Simulation summary

r2SCAN+rVV10 with HSE06 band edges predicts that As-site Mo in CuAsO4 (space group C2/m, #12) has a unpaired electrons (charge +1) of 0.00 and a unpaired electrons (charge 0) of 1.

r2SCAN gives Ba2AuIn4Ge3 (space group P-4m2, #115) an absorption of a small sphere in water (400 to 700 nm) of 15 μm²/μm³ and an absorption of a small sphere in water (700 to 1350 nm) of 4.8 μm²/μm³.